Simulation summary

Nb2VRu3 in Pmma / DFT (r2SCAN) / field gradient Vzz (Nb): 1.89 ×10²¹ V/m² / field gradient's asymmetry (Nb): 0.84 / quadrupole coupling size (Nb): 14.7 MHz / highest NQR line (Nb): 2.30 MHz / field gradient Vzz (V): 1.35 ×10²¹ V/m² / field gradient's asymmetry (V): 0.51
CsTlZn2Cl8 in R-3 / r²SCAN+rVV10 / field gradient Vzz (Zn): -4.40 ×10²¹ V/m² / field gradient's asymmetry (Zn): 0.00 / quadrupole coupling size (Zn): 13.0 MHz / highest NQR line (Zn): 3.90 MHz